First-principles data

According to r2SCAN with spin–orbit coupling, SrAg4Sb2 in #166 (remark: The undoped crystal's own electrons and holes change the coefficient by 10 μV/K or more up to 10²¹ per cm³ at 300 K, up to 10²¹ at 600 K and up to 10²¹ at 900 K, and the second set's often at heavier doping and lower temperature too. Those values, of which some even have their sign reversed, hang on the overlap, and on giving electrons and holes the same relaxation time. r2SCAN can close a real gap. HSE06 gives these bands no gap) has an a-axis electrical conductivity per relaxation time σ/τ of the undoped material at room temperature of 95 ×10¹⁸ per Ω m s, an a-axis electrical conductivity per relaxation time σ/τ of the undoped material at 600 K of 97 ×10¹⁸ per Ω m s, an a-axis electrical conductivity per relaxation time σ/τ of the undoped material at 900 K of 99 ×10¹⁸ per Ω m s, a c-axis electrical conductivity per relaxation time σ/τ of the undoped material at room temperature of 85 ×10¹⁸ per Ω m s, a c-axis electrical conductivity per relaxation time σ/τ of the undoped material at 600 K of 86 ×10¹⁸ per Ω m s and a c-axis electrical conductivity per relaxation time σ/τ of the undoped material at 900 K of 88 ×10¹⁸ per Ω m s. According to MACE-MPA-0 (machine-learned potential), Ti3Ir2Cu in P-3m1 has an average volume per atom of 14.9 Å3/atom. According to r2SCAN with HSE06 band edges, the Ti3Au/diamond(110) interface (remark: this method failed its lab check) has an Ec − EF at the interface of 4.41 eV and an EF − Ev at the interface of 0.89 eV. According to r2SCAN, Y2Ni8P in #38 has a first-neighbor distance r(Ni–P) of 2.14 angstrom, a nearest-neighbour Ni–Ni distance of 2.38 angstrom and a first-neighbor distance r(Y–Ni) of 2.77 angstrom. At the HSE12 level, Ag2TeCl6 in #148 shows a calculated Eg (direct) of 3.838 eV. At the PBEsol level, Mn4NiPd3 in #139 (remark: not the ground state) shows a total magnetic moment per atom of 2.16 μB/atom. According to HSE06, Ba3In2O5F2 in I4/mmm has a calculated smallest direct gap of 4.41 eV. At the r2SCAN+rVV10 level, AgC4NH3I in #2 shows an average Bader volume per Ag atom of 21.7 Å3, an average Bader volume per C atom of 10.0 Å3, an average Bader volume per N atom of 13.7 Å3, an average Bader volume per H atom of 6.5 Å3 and an average Bader volume per I atom of 45.3 Å3. At the r2SCAN+rVV10 with HSE06 band edges level, a selenium self-interstitial in ordered Sb2Se0.75S2.25 in #2 (remark: further charges may be stable) shows a (+2/+4) level relative to the valence band maximum of 0.40 eV and a (+2/+4) level's depth below the conduction band minimum of 1.28 eV. According to r2SCAN, Fe3Ru in #123 has a reflectivity at 450 nm of 55 %, a reflectivity at 550 nm of 56 %, a reflectivity at 633 nm of 58 % and a reflectivity at 650 nm of 58 %. At the PBEsol level, BaSrAuBi in F-43m shows a directionally averaged hole effective mass (harmonic mean) of 0.239 m0, a Voigt–Reuss–Hill shear modulus of 18.18 GPa, a Young's modulus (Voigt–Reuss–Hill average) of 46.99 GPa, an elastic stiffness coefficient c11 of 71.06 GPa and an elastic stiffness coefficient c12 of 20.98 GPa. At the r2SCAN level, Nb6CrGa2 in #189 shows a principal EFG component Vzz at the Cr site of 4.65 ×10²¹ V/m², an EFG asymmetry parameter η at the Cr site of 0.00, a Cr quadrupolar coupling constant CQ (absolute value) of 16.9 MHz, a highest nuclear quadrupole resonance frequency of chromium of 8.44 MHz, a principal EFG component Vzz at the Ga site of 6.70 ×10²¹ V/m² and an EFG asymmetry parameter η at the Ga site of 0.00. According to r2SCAN, Mg4Rh2PtAu in #166 (+0.5% biaxial strain in the (0001) plane) has a density of states within about 0.2 eV of the Fermi energy of 0.159 states/eV per atom, a strain energy per atom of 0.611 meV atom⁻¹ and a half-trace of the in-plane stress tensor (compression negative) of 1.337 GPa. According to HSE06 with spin–orbit coupling, holes in antiperovskite Li3OBr in Pm-3m has a thermopower at 600 K for a doping level of 1e+18 cm⁻³ of 792 μV/K, a thermopower at 600 K for a doping level of 1e+19 cm⁻³ of 593 μV/K, a thermopower at 600 K for a doping level of 1e+20 cm⁻³ of 397 μV/K and a thermopower at 600 K for a doping level of 1e+21 cm⁻³ of 214 μV/K. According to r2SCAN, Bi2O2S (bismuth oxysulphide) in #139 (remark: has imaginary modes; without LO-TO splitting) has a top zone-centre optical mode of 457 1/cm. At the r2SCAN+rVV10 level, CsCuS4 in #19 shows a mean on-site force constant Φii of Cs of 32 N/m, a mean on-site force constant Φii of Cu of 81 N/m and a mean on-site force constant Φii of S of 139 N/m.